{"compound": "Cu6FeGeS8", "space_group": "F-43m", "method": "r2SCAN", "N(EF) [per eV per atom]": 0.48}